First-principles data

Sc3BrCl2I6 [Cm]
functional: rVV10
unit cell volume (24 atoms): 972.0 Å³

YGa2 [P42/mmc]
functional: DFT (r2SCAN)
unit cell volume: 250.2 Å³
number of formula units Z: 4
volume per atom: 20.85 Å³